crystal; symmetry; functional; tuned short-range exact-exchange admixture [%]; spread of the WF selected for tuning [Å²]
Mg₂CdBe₂Te₅; P2₁; an optimally tuned hybrid (PBE-based); 39.8; 2.85
LiGaSe₂; I4̄2d; an optimally tuned hybrid (PBE-based); 35.5; 2.25